First-principles data

rock-salt InN (space group Fm$\bar{3}$m)
functional: rev-vdW-DF2
cell volume (Z = 4): 105.0 Å³